First-principles data

We ran r2SCAN on AuFe$_{13}$Pr$_{6}$ (#140) and found that its Pr 5d orbital occupancy per atom is 2.5, its occupied Pr 5d band centre relative to E$_{F}$ is -1.47 eV, its Fe 3d orbital occupancy per atom is 6.7, its occupied Fe 3d band centre relative to E$_{F}$ is -2.54 eV, its Au 5d orbital occupancy per atom is 9.6 and its occupied Au 5d band centre relative to E$_{F}$ is -4.72 eV. When NH$_{4}$HCO$_{2}$ (#7) is calculated with r²SCAN+rVV10, the N 2p orbital occupancy per atom is 4.3 and the band center ε_2p − E$_{VBM}$ of occupied N states is -6.54 eV. When PtBa$_{2}$H$_{6}$ (#64) is calculated with r2SCAN, the Ba 5p orbital occupancy per atom is 6.0, the band center ε_5p − E$_{VBM}$ of occupied Ba states is -12.03 eV, the Pt 5d orbital occupancy per atom is 9.1, the band center ε_5d − E$_{VBM}$ of occupied Pt states is -2.32 eV, the H 1s orbital occupancy per atom is 1.4 and the band center ε_1s − E$_{VBM}$ of occupied H states is -2.46 eV. When AgNa$_{2}$CsCl$_{4}$ (#63) is calculated with r²SCAN+rVV10, the Cs 5p orbital occupancy per atom is 6.0, the band center ε_5p − E$_{VBM}$ of occupied Cs states is -6.83 eV, the Ag 4d orbital occupancy per atom is 9.9, the band center ε_4d − E$_{VBM}$ of occupied Ag states is -1.75 eV, the Cl 3p orbital occupancy per atom is 5.7 and the band center ε_3p − E$_{VBM}$ of occupied Cl states is -1.84 eV. We ran r2SCAN on Zr2Mo3Co (R-3m) and found that its Zr 4d orbital occupancy per atom is 2.9, its occupied Zr 4d band centre relative to E$_{F}$ is -1.84 eV, its Mo 4d orbital occupancy per atom is 5.3, its occupied Mo 4d band centre relative to E$_{F}$ is -2.31 eV, its Co 3d orbital occupancy per atom is 7.7 and its occupied Co 3d band centre relative to E$_{F}$ is -2.34 eV. When PtMg$_{3}$Gd$_{3}$Ge$_{2}$ (#189) is calculated with r2SCAN, the Ge 4s orbital occupancy per atom is 1.4, the occupied Ge 4s band centre relative to E$_{F}$ is -8.44 eV, the Ge 4p orbital occupancy per atom is 3.5 and the occupied Ge 4p band centre relative to E$_{F}$ is -2.11 eV. When In$_{2}$Au$_{4}$La$_{3}$ (#12) is calculated with r2SCAN, the In 5s orbital occupancy per atom is 1.3, the occupied In 5s band centre relative to E$_{F}$ is -5.73 eV, the In 5p orbital occupancy per atom is 2.3 and the occupied In 5p band centre relative to E$_{F}$ is -2.33 eV. We ran r²SCAN+rVV10 on C18H6F10 (P-1) and found that its C 2p orbital occupancy per atom is 2.4, its band center ε_2p − E$_{VBM}$ of occupied C states is -5.89 eV, its H 1s orbital occupancy per atom is 0.7, its band center ε_1s − E$_{VBM}$ of occupied H states is -6.28 eV, its F 2p orbital occupancy per atom is 5.0 and its band center ε_2p − E$_{VBM}$ of occupied F states is -7.07 eV.